Compound; Space group; System; Theory; Remark; ΔEf [eV]
hexagonal GaTe; P63/mmc; neutral Te vacancy, Te-rich; r²SCAN+rVV10; -; 3.0
triclinic polonium(II) sulfide; P1, triclinic; point defect V_Po[0] (1-fold site), 24-atom cell, S-rich; PBEsol; doubtful: a label or description may not fit the structure that was computed; 1.2
orthorhombic La3NbO7; Cmcm, orthorhombic; point defect V_La[0], La-rich; r2SCAN; -; 12.1
orthorhombic In4Al3Sb7; Imm2, orthorhombic; point defect V_In[0] (site 1 of 2), 28-atom cell, from the pure elements; HSE06; doubtful: it includes the strain energy of another functional's geometry; 3.5
hexagonal CsZnAs; P-6m2, hexagonal; point defect As_i[0], 36-atom cell, from the pure elements; r²SCAN+rVV10; -; 1.4